Task: estimate the DFT (r2SCAN) result for ReZnSr2O6 [I4/m, No. 87].
Answer: maximum local magnetic moment 0.45 μB, Js 0.09 T, magnitude of the spin polarization at the Fermi level 100 % and energy by which FM order is favored over the best competing order 5 meV per magnetic atom

Q: What does r2SCAN+rVV10 give for AgHgCl4 [P21/c]?
A: The maximum local magnetic moment is 0.37 μB, the Js is 0.00 T and the energy by which FM order is favored over the best competing order is -16 meV per magnetic atom.

Task: estimate the DFT (r2SCAN) result for TaN2 (tantalum dinitride) [C2/m, No. 12] (remark: the magnetic order is undecided).
Answer: maximum local magnetic moment 0.07 μB, Js 0.01 T and magnitude of the spin polarization at the Fermi level 29 %

Q: What does r2SCAN+U give for W2FeO6 [P-1, No. 2]?
A: The maximum local magnetic moment is 3.37 μB, the Js is 0.22 T and the energy by which FM order is favored over the best competing order is -21 meV per magnetic atom.